Calculated properties

BaCaZnSb2 (Cmc2_1) by PET-OMat-S (machine-learned potential) => average volume per atom 32.2 Å3/atom